Simulation summary

| Formula | Space group | Case | Theory | Remark | ΔEf [eV per atom] |
|---|---|---|---|---|---|
| InGa5Sb6 | R3, rhombohedral | - | LDA | - | -0.13 |
| C2H4N12 | P21/c, monoclinic | - | r2SCAN+rVV10 | - | 0.35 |
| ordered CdS0.2Te0.8 | R3m, rhombohedral | - | r²SCAN | - | -0.59 |
| Ba3CdRuO6 | R-3c, rhombohedral | - | r²SCAN | - | -2.23 |
| lutetium nickelate (LuNiO3) | Pnma, orthorhombic | - | r²SCAN | - | -2.50 |
| Hf2BTe | R-3m | - | SCAN | doubtful: it includes the strain energy of another functional's geometry | -0.74 |
| Ca3MgAg5La3 | Imm2 | - | PET-OMAD-S (machine-learned potential) | - | -0.25 |
| Ca2PtRh3 | R-3m, rhombohedral | - | GGA-PBEsol | - | -0.54 |
| ScPd2Ge3 | I4/mmm, tetragonal | - | r²SCAN | - | -0.50 |
| AgIn2AsS2 | I-4m2, tetragonal | - | PET-MAD-S 1.6 (machine-learned potential) | - | -0.50 |
| B4N2AsP | Pm | - | MACE-MPA-0 (machine-learned potential) | - | -0.14 |
| Na2CdSiS4 | I-42m, tetragonal | - | r²SCAN | - | -1.05 |
| Sn3Si4C3 | Cm | - | LDA | doubtful: it includes the strain energy of another functional's geometry | 0.41 |
| Mg4Au3Ga | R-3m | - | BLYP | - | -0.57 |
| Pd8Zn4Al4H | P4mm, tetragonal | no spin | r²SCAN | - | -0.63 |
| Sr2Mg6Al3 | P-62m | - | r²SCAN | - | -0.05 |
| ZnNi2O4 | Cm, monoclinic | - | r2SCAN+U | - | -1.18 |
| PbReO4 | Cmcm, orthorhombic | - | r²SCAN | - | -1.63 |
| Mg4SnS3Se2 | Imm2 | - | GGA-PBEsol | - | -1.15 |
| AsSCl | P21/m | - | PBEsol+D3 | - | -0.55 |
| Cs4Rb3NaH8 | R-3m, rhombohedral | - | r2SCAN+rVV10 | - | -0.25 |
| BaCaPt4Bi2Sb2 | Pm, monoclinic | 1 + 1 superlattice | PET-MAD-S 1.6 (machine-learned potential) | - | -0.76 |
| RbK2ReO4 | I-4, tetragonal | - | r²SCAN | - | -1.82 |
| La4Pt3Au | Pmm2, orthorhombic | - | r²SCAN | - | -1.18 |
| Y2Zn16In | R3m, rhombohedral | - | r²SCAN | - | -0.27 |
| Li2Hf(BO3)2 | P-3, trigonal | - | r2SCAN+rVV10 | - | -2.85 |
| Cs3Ce3MnS8 | R-3m, rhombohedral | - | r2SCAN+rVV10 | - | -1.82 |
| Y6TcI10 | P-1 | - | r2SCAN+rVV10 | - | -1.35 |
| C12H14MoO3Si | P-1, triclinic | - | r2SCAN+rVV10 | - | -0.25 |
| Li3Cu4SnO8 | C2/m, monoclinic | - | r²SCAN | - | -1.33 |
| Al3NPSb | P3m1, trigonal | - | PET-MAD-S 1.6 (machine-learned potential) | - | -0.37 |
| platinum diselenide (PtSe2) | Pa-3, cubic | - | LDA | doubtful: it includes the strain energy of another functional's geometry | -0.25 |